[r2SCAN+rVV10 with HSE06 band edges] Mo0.5W0.5S2 on BiBrTe: conduction band offset of the top layer with respect to the bottom layer = 0.510 eV
[HSE06 + SOC] orthorhombic ScAgBaSe₂S [Cmcm]: Seebeck coefficient S of the undoped material at 900 K = -42 μV K⁻¹